First-principles data

According to r2SCAN meta-GGA, hexagonal YMgCu2 in P63/mmc, hexagonal has a formation energy per atom of -0.2 eV per atom.

At the r2SCAN meta-GGA level, hexagonal LaMg6In4 in P-6m2, hexagonal shows a density of states at the Fermi energy of 0.34 per eV per atom.

At the DFT-LDA level, neutral V_Rh in orthorhombic YSc2RhAl3Si2 in Amm2, orthorhombic (calculated in a cell of 36 atoms) shows a D(E) averaged from about 0.4 eV below to about 0.4 eV above EF of 0.411 states/eV per atom.

At the HSE06 hybrid DFT level, V_Hf–Ti_Hf in hafnon (HfSiO4) (remark: the host may rearrange around Ti_Hf–v_Hf(+1); the host may rearrange around v_Hf(+1)) shows a binding energy Eb (Ti_Hf⁰ + V_Hf⁺¹ ⇌ (Ti_Hf–V_Hf)⁺¹, positive = bound) of 0.67 eV.

At the r2SCAN+rVV10 level, triclinic C14H15Cl2HgN3 in P-1, triclinic shows a C 2p orbital occupancy per atom of 2.8, a centroid of the occupied C 2p PDOS (E_VBM = 0) of -5.57 eV, a Cl 3p orbital occupancy per atom of 5.6 and a centroid of the occupied Cl 3p PDOS (E_VBM = 0) of -2.33 eV.

At the r2SCAN meta-GGA level, monoclinic Sc4Ta2C5 in P2/m, monoclinic (remark: the magnetic order is undecided) shows a maximum local magnetic moment of 0.03 μ_B, a saturation magnetization of 0.04 T and an absolute DOS spin polarization at EF of 32 %.

At the r2SCAN meta-GGA level, tetragonal Ti3C2N in I4/mmm, tetragonal shows a bulk modulus B0 of 275 GPa.

According to MACE-MPA-0 (machine-learned potential), La2Cu2AlInGa4 in Pmm2 (on the lattice of La2Au2AlInGa4) has a bulk modulus B0 of 51 GPa.

According to AM05, trigonal SrBPO5 in P3221, trigonal (in the BaBPO5 lattice) has a calculated band-gap energy of 5.1 eV.

At the r2SCAN meta-GGA level, tetragonal HfCuGe2 in P4/nmm, tetragonal shows a bulk modulus B0 of 131 GPa.

At the HSE06 hybrid DFT level, Ni2PdPtSn2 in P4mm shows a calculated band-gap energy of 0.0 eV.

According to r2SCAN+rVV10 shifted to the HSE06 gap, monoclinic SiC2N6H12F6 in C2/m, monoclinic has an index of refraction at 589 nm for light polarized perpendicular to the ab-plane of 1.39, an a-axis refractive index at 589 nm of 1.54 and an index of refraction for b-polarized light (589 nm) of 1.55.

At the r2SCAN meta-GGA level, trigonal AlMoSbO6 in P-31c, trigonal shows an E(VB) − E(VB−1) in the spin channel of the valence-band maximum of 0.00 eV.

According to r2SCAN meta-GGA, K3NaOs2O9 in P63/mmc has a formation energy per atom of -1.5 eV per atom.

At the r2SCAN+rVV10 with HSE06 band edges level, 1L-MoS2 on a Zn(0001) electrode (remark: this method failed a lab check: a barrier's change between two contacts, against spectra) shows an n-type Schottky barrier of 0.423 eV and a p-type Schottky barrier of 1.65 eV.

According to HSE06 hybrid DFT, H_i in cubic Ca6SnO8 in Fm-3m, cubic has a (+1/−1) charge transition level above the VBM of 4.04 eV and a (+1/−1) charge transition level below the CBM of 0.87 eV.

According to r2SCAN meta-GGA, tetragonal SrNiOS in P4/nmm, tetragonal (T = 300 K) has an intragrain lattice thermal conductivity along a for a grain size of 100 nm of 5.9 W m-1 K-1, an intragrain lattice thermal conductivity along b for a grain size of 100 nm of 5.9 W m-1 K-1 and a κL along c in a single 100 nm grain of 2.0 W m-1 K-1.

According to r2SCAN meta-GGA, aluminate sodalite Sr4Al6O12S has a bulk/shear modulus ratio of 2.73, a speed of sound (longitudinal) of 6.57 km s⁻¹, a shear wave velocity of 3.26 km s⁻¹, an average speed of sound of 3.66 km s⁻¹, a Debye characteristic temperature of 421 K and a glass limit of κ_lat of 1.1 W m-1 K-1.

At the r2SCAN meta-GGA level, EuOsIrSi2 in I-4m2 shows an imaginary part of the dielectric constant due to interband transitions at 0.5 eV of 44, an imaginary part of the dielectric constant due to interband transitions at 0.75 eV of 36, an imaginary part of the dielectric constant due to interband transitions at 1 eV of 20, an imaginary part of the dielectric constant due to interband transitions at 1.25 eV of 15, an imaginary part of the dielectric constant due to interband transitions at 1.5 eV of 12 and an imaginary part of the dielectric constant due to interband transitions at 2 eV of 13.

According to r2SCAN+rVV10, rhombohedral Na2ScInI6 in R3, rhombohedral has a formation energy per atom of -1.2 eV per atom.

According to r2SCAN meta-GGA, MnGeO in Pmn21 has a stiffness coefficient c11 of 156 GPa, a stiffness coefficient c12 of 43.3 GPa, a stiffness coefficient c13 of 72.1 GPa, a stiffness coefficient c22 of 170 GPa, a stiffness coefficient c23 of 51.8 GPa and a stiffness coefficient c33 of 174 GPa.

At the r2SCAN meta-GGA level, monoclinic KBr2 in C2/m, monoclinic ((100) plane strained biaxially by +4.5%) (remark: without LO-TO splitting) shows a highest phonon wavenumber at q = 0 (without LO–TO splitting) of 198 cm^-1.

According to r2SCAN+rVV10, monoclinic Ba2CaIn2P4 in C2/m, monoclinic has a hole effective mass along the c axis of 0.33 m0, a hole effective mass along the b axis of 3.0 m0 and a hole effective mass perpendicular to the bc plane of 5.6 m0.

At the r2SCAN+rVV10 level, monoclinic BiGeTe3 in P21/m, monoclinic shows a bulk modulus B0 of 32 GPa.